First-principles data

According to r2SCAN, TiMo (space group Cmme) has an a of 3.155 Å, a lattice parameter b of 4.613 Å, a c lattice constant of 8.939 Å, a volumetric mass density of 7.342 g cm⁻³ and a mean nearest-neighbour (NN) spacing of 2.671 Å. According to r²SCAN+SOC, YRh₂ (space group Fd3̄m, no. 227) has a computed VBM–CBM gap of 0.00 eV. According to r²SCAN+rVV10, averaged at 300 K, AlS (aluminum monosulfide) (space group P3̄m1, no. 164) has a ⟨mh*⟩ of 0.77 m₀. At the r2SCAN level, CsPtP (space group P6̄m2, no. 187) shows a computed VBM–CBM gap of 0.00 eV. According to r2SCAN, RbKFe₂O₄ (space group C222₁, no. 20) has a magnetic moment per atom of 0.00 μB per atom. According to r2SCAN, a slab model of the (001) surface of SrS (strontium sulfide) (around 9 angstroms thick, outermost strontium swapped out for calcium) has an electron affinity of 2.34 eV. At the PBEsol level, akimotoite (MgSiO3) (space group R-3) (at 12 GPa) (remark: doubtful) shows a hole conductivity effective mass (directional harmonic mean) of 2.253 m₀. According to r²SCAN+rVV10, CsRbPd₂F₆ (space group P4/mmm, no. 123) has a magnetic moment per atom of 0.00 μB per atom. As measured, unstrained Ni3Ge (ordered Cu3Au type, Pm-3m) has a = 3.57 Å. According to PBEsol, L12 Ni3Ge (space group Pm-3m) (+1.6% uniaxial strain along [111]) has an a of 3.534 Å, a volumetric mass density of 9.356 g cm⁻³, a mean nearest-neighbour (NN) spacing of 2.482 Å, a min. Ge–1NN distance of 2.482 Å, a longest Ge–neighbour distance in the first coordination sphere of 2.516 Å and an average lateral strain of -0.403 %. According to r2SCAN, LuC (space group Fm3̄m, no. 225) has a volumetric mass density of 10.72 g cm⁻³, an energy of cohesion of 6.22 eV/atom and a density of states at the Fermi energy of 0.65 per eV per atom. According to LDA (VWN), Sr2ZrTiO6 (space group I4/m) has a computed VBM–CBM gap of 2.52 eV. According to r2SCAN, Sr₂MnFeO₆ (space group P4/mmm, no. 123) has a magnetic moment per atom of 0.00 μB per atom.